DFT results

At the r2SCAN+rVV10 level, K2PuSnTe4 (P2/m, no. 10) shows an absolute local spin moment on Pu including SOC of 4.55 μ_B.